Computed values

[r²SCAN] Mg2CoGe2 (C2/m): mean atoms-in-molecules (AIM) charge on Mg = 1.60 e, mean atoms-in-molecules (AIM) charge on Co = -0.65 e, mean atoms-in-molecules (AIM) charge on Ge = -1.27 e
[r²SCAN with HSE06 band edges] CaV2O6 (C2/m), V on Ca's site: number of unpaired spins in charge state +3 = 0.00, number of unpaired spins in charge state +2 = 1, number of unpaired spins in charge state +1 = 2, number of unpaired spins in charge state 0 = 3, number of unpaired spins in charge state -1 = 4
[the study of a defect in HSE06 (on r²SCAN+rVV10's structures)] Li6 O4 Zn1 (P42/nmc), oxygen-site nitrogen: depth of the defect donor level from the conduction band edge (HSE06 hybrid functional) = 4.68 eV, acceptor transition level of the defect above the valence band maximum (HSE06) = 2.63 eV, HSE06 ionization energy of the deepest defect level, measured from the nearer band edge = 2.63 eV
[r²SCAN] Co1 Cr1 Fe1 Ge1(101) (Imm2), terminated by half a layer of Fe, with Cr beneath: work function Φ = 3.84 eV